Calculated properties

| Compound | Symmetry | Theory | Result |
|---|---|---|---|
| AuSbSe2 | R-3m | HSE06 | unit cell volume (hexagonal axes, Z = 3) 366.2 Å³ |
| In12SnBi7 | R-3 | r2SCAN+rVV10 | unit cell volume (hexagonal axes, Z = 3) 1717 Å³; volume per atom 28.62 Å³ |
| alpha-Ce3Al | - | AM05 | unit cell volume (Z = 2) 196.4 Å³ |
| Cs4Pr2Se3S4 | P2 | r2SCAN | unit cell volume 439.8 Å³; number of formula units Z 1 |
| Y4Co3In16 | P4/mmm | r2SCAN | unit cell volume 513.4 Å³; number of formula units Z 1 |
| KBBF (KBe2BO3F2) | R32 | PET-MAD-S 1.6 (machine-learned potential) | unit cell volume (hexagonal axes, Z = 3) 316.8 Å³ |
| Hf3Nb2Ga3 | P63/mcm | r2SCAN | unit cell volume (Z = 2) 293.9 Å³ |
| HgBiSb | P3m1 | AM05 | unit cell volume (3 atoms) 87.43 Å³ |
| Be3HgZn3S7 | R3m | PBEsol | unit cell volume (hexagonal axes) 746.2 Å³; number of formula units Z 3 |
| V2Os3Si2 | R3m | r2SCAN | unit cell volume (hexagonal axes) 297.6 Å³; number of formula units Z 3 |
| Fe2Pd3Cu | P4/mmm | SevenNet-l3i5 (machine-learned potential) | unit cell volume 83.29 Å³; number of formula units Z 1 |
| P2OTe2 | P4/nmm | PBE+D3(BJ) | unit cell volume 196.3 Å³; number of formula units Z 2 |